According to r²SCAN, CaNi8F24 (space group R32) has a net moment per formula unit of 10.00 μB.
According to GGA-PBE, Ni3O5 (space group C2/c) has a net moment per formula unit of 0.00 μB.
According to r²SCAN, Ba3Ta2O7 (space group I4/mmm) has a net moment per formula unit of 0.00 μB.
According to r²SCAN, La3IrSn (space group Pnma) has a net moment per formula unit of 0.00 μB.
According to GGA-PBE, MnVSb2 (space group P-3m1) has a net moment per formula unit of 4.51 μB.
At the r²SCAN level, Li6SbAs (space group I41/amd) shows a net moment per formula unit of 0.00 μB.
At the r²SCAN level, SrTaVO6 (space group P21/c) shows a net moment per formula unit of 0.00 μB.
According to r2SCAN+rVV10, YCo (space group R-3m) has a net moment per formula unit of 0.00 μB.
According to GGA-PBEsol, BaRhSiO6 (space group P312) (remark: another spin order may be lower) has a net moment per formula unit of 1.13 μB.
According to r2SCAN+rVV10, Tl2YBiSe4 (space group C2/c) has a net moment per formula unit of 0.00 μB.
According to HSE, LaCoSi2 (space group Cmcm) (remark: other calculations of this phase find no net moment) has a net moment per formula unit of 1.66 μB.
At the GGA-PBEsol level, antiperovskite Mn3GaC (remark: other calculations of this phase find no net moment) shows a net moment per formula unit of 3.90 μB.
According to r2SCAN+rVV10, Na2LiScBi2 (space group P-4m2) has a net moment per formula unit of 0.00 μB.
At the r²SCAN level, Fe3Al (triiron aluminide) (space group Fm-3m) shows a net moment per formula unit of 7.43 μB.
At the r2SCAN+rVV10 level, NH4FeCl3 (space group Cm) shows a net moment per formula unit of 4.00 μB.
According to DFT-LDA, Heusler MnFe2Al (space group Fm-3m) (remark: not the ground state) has a net moment per formula unit of 2.02 μB.
At the HSE level, LiBe4P3 (space group R-3m) shows a net moment per formula unit of 0.00 μB.
At the HSEsol level, Co2Ag2Cu3 (space group Cm) (remark: another spin order may be lower) shows a net moment per formula unit of 4.11 μB.
According to r²SCAN, Cs8Hf4AsF21 (space group C2/m) has a net moment per formula unit of 0.00 μB.
According to HSE06+D3, alpha-zinc(II) chloride has a net moment per formula unit of 0.00 μB.
According to r2SCAN+rVV10, NaSnN (space group R3m) has a net moment per formula unit of 0.00 μB.
According to DFT-LDA, SrV3O8 (space group C2/m) has a net moment per formula unit of 0.97 μB.
At the r²SCAN level, PbNiO3 (space group R3c) shows a net moment per formula unit of 0.00 μB.
At the r2SCAN+rVV10 level, AuSbTe (space group C2/m) shows a net moment per formula unit of 0.00 μB.